Crystal  Space group  Case  Theory  Result
monoclinic Al2InAs3  Cc, no. 9  Al-on-In antisite defect, under the most favorable growth conditions for the defect  r²SCAN+rVV10 with HSE06 band edges  formation energy with Fermi level in mid gap 0.07 eV
LaCuAsF  P4/nmm  -  DFT (r2SCAN)  quadrupole coupling size (Cu) 1.39 MHz; highest NQR line (Cu) 0.693 MHz; field gradient Vzz (As) 2.39 ×10²¹ V/m²; field gradient's asymmetry (As) 0.00; quadrupole coupling size (As) 18.0 MHz; highest NQR line (As) 8.98 MHz
tetragonal Mo2V  I4/mmm, no. 139  -  BEEF-vdW  lowest optical phonon at the zone centre (negative if imaginary) 199.3 cm⁻¹
tetragonal AuAg5F8  I-4, no. 82  -  DFT (r2SCAN)  shear modulus 9.7 GPa; Young's modulus 27.3 GPa; Poisson ratio 0.41; density 7.50 g/cm³; hydrostatic bulk modulus 48.5 GPa; universal anisotropy index 0.91